Simulation summary

According to r2SCAN, inverse Heusler Fe₂RuSi has a cell volume of 191.4 Å³ and a number of atoms in the cell of 16.
At the r2SCAN0 level, half-Heusler TiNiSb shows a volume of the unit cell of 208.7 Å³, a number of atoms in the cell of 12 and a volume per atom of 17.39 Å³.
At the r2SCAN+rVV10 level, BaBr₃ (No. 2) shows a cell volume (8 atoms) of 280.2 Å³.
At the PBE level, W2Re3Co3B4 (Pm) shows a volume of the conventional unit cell (12 atoms) of 127.9 Å³.